First-principles data

Q: What does HSE06 with spin–orbit coupling give for AlSb$_{0.6875}$As$_{0.3125}$/InSb$_{0.0625}$As$_{0.9375}$, coherently strained to (110)-oriented InAs?
A: The conduction-band edge of the second layer above that of the first layer is -1.273 eV, the valence-band edge of the first layer above that of the second layer is 0.011 eV, the calculated band gap E$_{g}$ of the first layer is 1.482 eV and the calculated band gap E$_{g}$ of the second layer is 0.221 eV.